Calculated properties

When Sc2PbB3 (space group P-6m2) (no spin) is calculated with r2SCAN+rVV10, the density is 6.59 g/cm³, the cohesive energy is 5.78 eV/atom and the states at Fermi level is 0.371 per eV per atom.

We ran DFT-r2SCAN on tetragonal Nb6 O1 Ta2 (space group I4/mmm, tetragonal) and found that its density is 10.23 g/cm³, its energy above competing phases is 22 meV/atom, its cohesive energy is 6.85 eV/atom and its states at Fermi level is 0.81 per eV per atom.

We ran r2SCAN+rVV10 on orthorhombic Nb2 Ni3 P4 (space group Pnma, orthorhombic) and found that its density is 6.72 g/cm³, its energy above competing phases is -14 meV/atom, its cohesive energy is 5.54 eV/atom and its states at Fermi level is 0.40 per eV per atom.

When monoclinic F5 K3 O1 Sn1 (space group P2₁, monoclinic) is calculated with DFT-r2SCAN, the density is 3.31 g/cm³, the energy above competing phases is 64 meV/atom and the cohesive energy is 4.05 eV/atom.

When zinc-blende ZnSe (space group F-43m) is calculated with r2SCAN+rVV10, the density is 5.34 g/cm³, the energy above competing phases is -494 meV/atom and the cohesive energy is 3.02 eV/atom. In the lab, it shows a density of 5.263 g/cm³ and a cohesive energy of 2.58 eV per atom (heats of formation).

When amorphous Se is calculated with r2SCAN+rVV10 (remark: a learned potential made the glass), the density is 4.17 g/cm³.

We ran DFT-r2SCAN on tetragonal Ge1 Pt2 (space group I4/mmm, tetragonal) and found that its density is 15.41 g/cm³, its energy above competing phases is -34 meV/atom, its cohesive energy is 5.49 eV/atom and its states at Fermi level is 0.25 per eV per atom.

When rhombohedral Ba1 Fe1 O6 Sb2 (space group R3, rhombohedral) is calculated with DFT-PBEsol, the density is 5.587 g/cm³, the mean distance to the nearest neighbour is 2.034 Å, the lattice constant a is 5.487 Å, the lattice constant c is 18.21 Å and the mean distance from the Ba site to its 6 nearest neighbours is 2.816 Å.